HSE06 + SOC predicts that holes in the valence band of ordered Sc$_2$Se$_{2.5}$S$_{0.5}$ (C2/m) has a Seebeck coefficient at 900 K (doping 1e+18 per cm³) of -75 μV/K, a Seebeck coefficient at 900 K (doping 1e+19 per cm³) of 94 μV/K, a Seebeck coefficient at 900 K (doping 1e+20 per cm³) of 238 μV/K and a Seebeck coefficient at 900 K (doping 1e+21 per cm³) of 97 μV/K. r²SCAN predicts that baddeleyite-type TiO2 (P21/c) (at 300 K) has a median free path (heat carriers) of 12 nm, a median speed (heat carriers) of 4.0 km/s and a median lifetime (heat carriers) of 2.7 ps. r²SCAN gives Mn$_3$Zr$_3$S$_8$ (R$\bar{3}$m) (remark: metallic, and in good metals electrons carry most of the heat) a bulk over shear modulus of 2.97, a longitudinal sound speed of 5.37 km/s, a transverse sound speed of 2.59 km/s, a mean sound speed of 2.91 km/s, a Debye temperature of 313 K and a minimum lattice thermal conductivity of 0.77 W/(m K). r²SCAN predicts that Ca$_4$Ag$_2$Sn (R$\bar{3}$m) (remark: metallic, and in good metals electrons carry most of the heat) has a bulk over shear modulus of 1.66, a longitudinal sound speed of 3.76 km/s, a transverse sound speed of 2.17 km/s, a mean sound speed of 2.41 km/s, a Debye temperature of 234 K and a minimum lattice thermal conductivity of 0.48 W/(m K). r²SCAN gives SrAuScSe$_3$ (Pnma) a quadrupole coupling size (Sc) of 7.47 MHz and a highest NQR line (Sc) of 1.54 MHz. r²SCAN gives NbMo$_8$ (I4/mmm) an electrons per atom (filled shells, Nb 4d) of 4.1, a band centre from the Fermi level (filled shells, Nb 4d) of -2.60 eV, an electrons per atom (filled shells, Mo 4d) of 5.1 and a band centre from the Fermi level (filled shells, Mo 4d) of -2.82 eV. r²SCAN predicts that La6Ga2N (C2/m) has an interband ε2 (3 eV) of 8.7 and an interband ε2 (5 eV) of 6.3. r2SCAN+U gives BiNiUO$_6$ (P$\bar{3}$) a mean electron effective mass of 2.80 m_e.